DFT results

With r²SCAN, we obtain for cubic KLi3Pa4S12 [#204] a per-atom electron population of the occupied K(3p) states of 6.0, a centre of gravity of the occupied K 3p states with respect to the top of the valence band of -12.41 eV, a per-atom electron population of the occupied Pa(6d) states of 2.7, a per-atom electron population of the occupied Pa(5f) states of 1.7, a centre of gravity of the occupied Pa 5f states with respect to the top of the valence band of -1.03 eV and a per-atom electron population of the occupied S(3p) states of 4.5.